First-principles data

We ran DFT (PBEsol) on tetragonal ZrHfS4 [I-4m2, no. 119] and found that its conventional cell volume (12 atoms) is 273.7 Å³.